## triclinic Fe₅Ti₃O₁₂ in P1
r2SCAN+U results
hole eff. mass (a direction): 10 m₀

## Cd3ZnTe4 in R3m
r2SCAN+D4 results
remark: doubtful
ε_∞ (isotropic average): 7.664
directionally averaged long-wavelength refractive index: 2.768

## monoclinic ZrS₂O₈ in C2/m, lattice parameters set to PtS₂O₈ values
r2SCAN+rVV10 results
average nearest-neighbor distance: 1.520 Å
mean Zr-site bond distance (CN = 6): 2.102 Å

## B3 beryllium telluride, manganese atom occupying a beryllium lattice site, in the growth environment that most promotes this defect
r2SCAN with HSE06 band edges results
defect formation energy at the valence band maximum (q = -1): 3.23 eV
defect formation energy at the valence band maximum (q = -2): 6.77 eV

## trigonal BaSrPbBr₆ in P3̄1c
r2SCAN+rVV10 results
average volume of barium atoms by Bader partitioning: 29.1 Å^3
average volume of strontium atoms by Bader partitioning: 19.5 Å^3
average volume of lead atoms by Bader partitioning: 25.2 Å^3
average volume of bromine atoms by Bader partitioning: 44.9 Å^3

## orthorhombic Li₂VOF₄ in Cmcm
r2SCAN+U results
E_f: -3.01 eV atom⁻¹

## HfZrZn6 in P-6m2, (10-11) surface, ending in 2 Zn over HfZn
r2SCAN results
work function φ: 4.30 eV

## NiSnBi in R-3m
SevenNet-l3i5 (machine-learned potential) results
modulus of rigidity (Hill average): 7.87 GPa
VRH Young's modulus: 22.08 GPa
C11: 60.30 GPa
C12: 30.22 GPa
C13: 29.22 GPa
C33: 45.43 GPa

## MgIn2P4 in I-42d, temperature: 300, grain: 20, mass of: In, mass: 31.0
Boltzmann equation in r2SCAN+rVV10, with In's mass set to 31 results
Tr(κ_ph)/3 at T = 300 K from the phonon Boltzmann equation at the r2SCAN level, with one atomic species assigned a different mass: 8.71 W m⁻¹ K⁻¹
r2SCAN Boltzmann-transport lattice thermal conductivity κ_l along the best-conducting direction at 300 K after mass substitution on one element: 10.31 W m⁻¹ K⁻¹
κ_lat along the lowest-conductivity axis (T = 300 K, BTE, r²SCAN, mass of one atomic species changed): 7.90 W m⁻¹ K⁻¹
lattice thermal conductivity anisotropy κ_max/κ_min at 300 K with one element's mass changed (BTE, r2SCAN): 1.30
direction-averaged κ_L at 300 K without isotope scattering (r2SCAN phonon BTE, modified atomic mass for one element): 8.74 W m⁻¹ K⁻¹
average phonon linewidth-to-frequency ratio at 300 K from the r2SCAN Boltzmann transport equation with the mass of one element modified: 1.17 %

## orthorhombic ZnSnSbP in I2₁2₁2₁, temp. 600 K
r2SCAN+rVV10 results
median free path ℓ of the phonons that carry heat: 84 nm
median velocity of the phonons responsible for heat conduction: 2.1 km s⁻¹
median τ_ph (heat carriers): 34 ps

## La3AuIn3Ge2 in P-62m
r2SCAN results
calculated electronic band gap E_g with SOC included: 0.00 eV

## C2ClNO in P-1
PET-OMAD-S+D3(BJ) (machine-learned potential) results
mean atomic volume: 17.1 Å³/atom